Crystal; Space group; Functional; Result
Ba6Os2ON6; R-3; r²SCAN; "states at the Fermi level per eV per atom of its element (Ba 5d) 0.092; states at the Fermi level per eV per atom of its element (Os 5d) 0.75; states at the Fermi level per eV per atom of its element (O 2p) 0.014; states at the Fermi level per eV per atom of its element (N 2p) 0.27"
SrMg5Si3; Cmcm; r²SCAN; "states at the Fermi level per eV per atom of its element (Sr 4d) 0.024; states at the Fermi level per eV per atom of its element (Si 3p) 0.078"
La4P3O4; Amm2; r²SCAN; "states at the Fermi level per eV per atom of its element (La 5d) 0.034; states at the Fermi level per eV per atom of its element (La 4f) 0.010; states at the Fermi level per eV per atom of its element (P 3p) 0.17; states at the Fermi level per eV per atom of its element (O 2p) 0.006"
Sr2Pt4AgGe3; P-4m2; r²SCAN; "states at the Fermi level per eV per atom of its element (Sr 4d) 0.37; states at the Fermi level per eV per atom of its element (Pt 5d) 0.35; states at the Fermi level per eV per atom of its element (Ag 4d) 0.075; states at the Fermi level per eV per atom of its element (Ge 4s) 0.055; states at the Fermi level per eV per atom of its element (Ge 4p) 0.53"
GdPt4In; F-43m; r²SCAN; "states at the Fermi level per eV per atom of its element (Gd 5d) 0.31; states at the Fermi level per eV per atom of its element (Gd 4f) 0.045; states at the Fermi level per eV per atom of its element (Pt 5d) 0.43; states at the Fermi level per eV per atom of its element (In 5s) 0.046; states at the Fermi level per eV per atom of its element (In 5p) 0.60"
La6Sb3TeSe2; C2/m; r2SCAN+rVV10; states at the Fermi level per eV per atom of its element (Se 4p) 0.050
K4PaPu3Te8; R-3m; r2SCAN+rVV10; "states at the Fermi level per eV per atom of its element (Pa 6d) 0.12; states at the Fermi level per eV per atom of its element (Pa 5f) 1.00; states at the Fermi level per eV per atom of its element (Pu 6d) 0.14; states at the Fermi level per eV per atom of its element (Pu 5f) 3.16; states at the Fermi level per eV per atom of its element (Te 5s) 0.002; states at the Fermi level per eV per atom of its element (Te 5p) 0.021"
SrAuZn2Si; I4mm; r²SCAN; "states at the Fermi level per eV per atom of its element (Sr 4d) 0.43; states at the Fermi level per eV per atom of its element (Au 5d) 0.062; states at the Fermi level per eV per atom of its element (Zn 3d) 0.007; states at the Fermi level per eV per atom of its element (Si 3p) 0.30"
Ba4N12Te; R-3; r²SCAN; "states at the Fermi level per eV per atom of its element (Ba 5d) 0.29; states at the Fermi level per eV per atom of its element (N 2p) 0.45; states at the Fermi level per eV per atom of its element (Te 5s) 0.010; states at the Fermi level per eV per atom of its element (Te 5p) 0.093"
Sr2GaSi2; C2/m; r²SCAN; "states at the Fermi level per eV per atom of its element (Sr 4d) 0.36; states at the Fermi level per eV per atom of its element (Ga 4s) 0.075; states at the Fermi level per eV per atom of its element (Ga 4p) 0.27; states at the Fermi level per eV per atom of its element (Si 3p) 0.26"
Cu4CoS4; I-42m; r²SCAN; "states at the Fermi level per eV per atom of its element (Cu 3d) 0.054; states at the Fermi level per eV per atom of its element (Co 3d) 0.41; states at the Fermi level per eV per atom of its element (S 3p) 0.090"
La2Pd4Ge3Bi; P-4m2; r²SCAN; states at the Fermi level per eV per atom of its element (Bi 6p) 0.32
Ni2MnTe3; P21/m; r2SCAN+rVV10; "states at the Fermi level per eV per atom of its element (Ni 3d) 0.86; states at the Fermi level per eV per atom of its element (Mn 3d) 0.35; states at the Fermi level per eV per atom of its element (Te 5s) 0.012; states at the Fermi level per eV per atom of its element (Te 5p) 0.48"
Mg2Al7; P-31m; r²SCAN; states at the Fermi level per eV per atom of its element (Al 3p) 0.30
Ca3Ag4Al4; I-43m; r²SCAN; "states at the Fermi level per eV per atom of its element (Ca 3d) 0.89; states at the Fermi level per eV per atom of its element (Ag 4d) 0.064; states at the Fermi level per eV per atom of its element (Al 3p) 0.61"
CrU2S6; P21/c; r²SCAN; "states at the Fermi level per eV per atom of its element (Cr 3d) 0.12; states at the Fermi level per eV per atom of its element (U 6d) 0.042; states at the Fermi level per eV per atom of its element (U 5f) 1.25; states at the Fermi level per eV per atom of its element (S 3p) 0.13"
Zr4N3; C2/m; r²SCAN; "states at the Fermi level per eV per atom of its element (Zr 4d) 0.52; states at the Fermi level per eV per atom of its element (N 2p) 0.086"
Sr2NiGe3; Pmm2; r²SCAN; "states at the Fermi level per eV per atom of its element (Sr 4d) 0.31; states at the Fermi level per eV per atom of its element (Ni 3d) 0.64; states at the Fermi level per eV per atom of its element (Ge 4s) 0.019; states at the Fermi level per eV per atom of its element (Ge 4p) 0.31"
La6Ge2BiSe3; C2/m; r2SCAN+rVV10; states at the Fermi level per eV per atom of its element (Se 4p) 0.037
BaCa19; P4/mmm; r²SCAN; "states at the Fermi level per eV per atom of its element (Ba 5d) 1.53; states at the Fermi level per eV per atom of its element (Ca 3d) 0.87"
BaScZn10; Pmmm; r²SCAN; "states at the Fermi level per eV per atom of its element (Ba 5d) 0.77; states at the Fermi level per eV per atom of its element (Sc 3d) 1.00; states at the Fermi level per eV per atom of its element (Zn 3d) 0.006"
Eu2Co(SO4)2(TeO3)2; P-1; r2SCAN+U; states at the Fermi level per eV per atom of its element (O 2p) 0.083
Co5RhPt6; Immm; r²SCAN; "states at the Fermi level per eV per atom of its element (Co 3d) 0.56; states at the Fermi level per eV per atom of its element (Rh 4d) 0.64; states at the Fermi level per eV per atom of its element (Pt 5d) 0.27"
VCoPt6; P4/mmm; r²SCAN; "states at the Fermi level per eV per atom of its element (V 3d) 0.75; states at the Fermi level per eV per atom of its element (Co 3d) 0.70; states at the Fermi level per eV per atom of its element (Pt 5d) 0.81"
Ba5Ga6; Cmmm; r²SCAN; "states at the Fermi level per eV per atom of its element (Ba 5d) 0.38; states at the Fermi level per eV per atom of its element (Ga 4s) 0.008; states at the Fermi level per eV per atom of its element (Ga 4p) 0.41"
ScHfZr2As4; P2/m; r²SCAN; "states at the Fermi level per eV per atom of its element (Sc 3d) 0.38; states at the Fermi level per eV per atom of its element (Hf 5d) 0.57; states at the Fermi level per eV per atom of its element (Zr 4d) 0.92; states at the Fermi level per eV per atom of its element (As 4s) 0.008; states at the Fermi level per eV per atom of its element (As 4p) 0.11"
ScNiC2; P4/nmm; r²SCAN; "states at the Fermi level per eV per atom of its element (Sc 3d) 0.42; states at the Fermi level per eV per atom of its element (Ni 3d) 0.81; states at the Fermi level per eV per atom of its element (C 2p) 0.17"
Ba2YMnTe5; Cmc21; r2SCAN+rVV10; "states at the Fermi level per eV per atom of its element (Ba 5d) 0.055; states at the Fermi level per eV per atom of its element (Y 4d) 0.074; states at the Fermi level per eV per atom of its element (Mn 3d) 0.29; states at the Fermi level per eV per atom of its element (Te 5s) 0.002; states at the Fermi level per eV per atom of its element (Te 5p) 0.47"
HgIn3F3; P21/m; r2SCAN+rVV10; "states at the Fermi level per eV per atom of its element (Hg 5d) 0.008; states at the Fermi level per eV per atom of its element (In 5s) 0.11; states at the Fermi level per eV per atom of its element (In 5p) 0.37; states at the Fermi level per eV per atom of its element (F 2p) 0.048"
Hf5Ru6Sb; Immm; r²SCAN; "states at the Fermi level per eV per atom of its element (Hf 5d) 0.23; states at the Fermi level per eV per atom of its element (Ru 4d) 0.59; states at the Fermi level per eV per atom of its element (Sb 5s) 0.016; states at the Fermi level per eV per atom of its element (Sb 5p) 0.17"
FePd3Pt2; Cmmm; r²SCAN; "states at the Fermi level per eV per atom of its element (Fe 3d) 0.41; states at the Fermi level per eV per atom of its element (Pd 4d) 0.64; states at the Fermi level per eV per atom of its element (Pt 5d) 0.69"
SrAgAl2; Cmcm; r²SCAN; "states at the Fermi level per eV per atom of its element (Sr 4d) 0.48; states at the Fermi level per eV per atom of its element (Ag 4d) 0.052; states at the Fermi level per eV per atom of its element (Al 3p) 0.38"